Simulation summary

Compound & Symmetry & Theory & Result \\
\hline
CaNi2Al3 & #191 & r²SCAN & unscreened Drude plasma frequency ħω_p 4.05 eV; minimum Drude plasma frequency over polarization directions 3.28 eV; lowest plasmon energy 14.83 eV; quasi-static Q_LSPR (−ε_1/ε_2) at 633 nm 0.65; opaque-surface solar absorptance α_sol 35 %; luminous transmittance of a 10 nm thick film 39 % \\
La2SeS & #59 & r²SCAN+rVV10 & unscreened Drude plasma frequency ħω_p 5.01 eV; minimum Drude plasma frequency over polarization directions 4.45 eV; lowest plasmon energy 11.68 eV; quasi-static Q_LSPR (−ε_1/ε_2) at 633 nm 1.1; opaque-surface solar absorptance α_sol 40 %; luminous transmittance of a 10 nm thick film 75 % \\
SrGaGe & #187 & r²SCAN & unscreened Drude plasma frequency ħω_p 4.47 eV; minimum Drude plasma frequency over polarization directions 3.14 eV; lowest plasmon energy 12.72 eV; interband transition threshold 0.34 eV; opaque-surface solar absorptance α_sol 54 %; luminous transmittance of a 10 nm thick film 35 % \\
Ca5MgZn6 & #71 & r²SCAN & unscreened Drude plasma frequency ħω_p 4.87 eV; minimum Drude plasma frequency over polarization directions 4.36 eV; lowest plasmon energy 11.75 eV; quasi-static Q_LSPR (−ε_1/ε_2) at 633 nm 0.61; opaque-surface solar absorptance α_sol 28 %; luminous transmittance of a 10 nm thick film 37 % \\
YCoGe3 & #65 & r²SCAN & unscreened Drude plasma frequency ħω_p 3.72 eV; minimum Drude plasma frequency over polarization directions 2.96 eV; lowest plasmon energy 16.94 eV; opaque-surface solar absorptance α_sol 50 %; luminous transmittance of a 10 nm thick film 25 %; width of the hyperbolic frequency range 0.00 eV \\
Mg4In2Ga3 & #12 & r²SCAN & unscreened Drude plasma frequency ħω_p 7.67 eV; minimum Drude plasma frequency over polarization directions 7.34 eV; lowest plasmon energy 12.37 eV; quasi-static Q_LSPR (−ε_1/ε_2) at 633 nm 1.5; opaque-surface solar absorptance α_sol 15 %; luminous transmittance of a 10 nm thick film 13 % \\
Mg2Pt & #140 & r²SCAN & unscreened Drude plasma frequency ħω_p 4.86 eV; minimum Drude plasma frequency over polarization directions 3.90 eV; lowest plasmon energy 8.34 eV; quasi-static Q_LSPR (−ε_1/ε_2) at 633 nm 0.93; opaque-surface solar absorptance α_sol 30 % \\
Cr2CoIr & #123 & r²SCAN & unscreened Drude plasma frequency ħω_p 5.51 eV; lowest plasmon energy 11.80 eV; opaque-surface solar absorptance α_sol 37 %; luminous transmittance of a 10 nm thick film 12 %; interband ε_2 averaged over 800–2500 nm 41 \\
LiLa2Pt4Ge3 & #115 & r²SCAN & unscreened Drude plasma frequency ħω_p 3.75 eV; minimum Drude plasma frequency over polarization directions 2.51 eV; lowest plasmon energy 13.16 eV; quasi-static Q_LSPR (−ε_1/ε_2) at 633 nm 0.08; opaque-surface solar absorptance α_sol 46 %; luminous transmittance of a 10 nm thick film 40 % \\
Y4Mg5 & #139 & r²SCAN & unscreened Drude plasma frequency ħω_p 2.35 eV; minimum Drude plasma frequency over polarization directions 2.26 eV; lowest plasmon energy 11.30 eV; quasi-static Q_LSPR (−ε_1/ε_2) at 633 nm 0.55; opaque-surface solar absorptance α_sol 37 %; luminous transmittance of a 10 nm thick film 31 % \\
BiInS2 & C2/c & r²SCAN+rVV10 & unscreened Drude plasma frequency ħω_p 4.59 eV; minimum Drude plasma frequency over polarization directions 0.59 eV; lowest plasmon energy 16.61 eV; opaque-surface solar absorptance α_sol 49 %; luminous transmittance of a 10 nm thick film 61 %; width of the hyperbolic frequency range 1.64 eV \\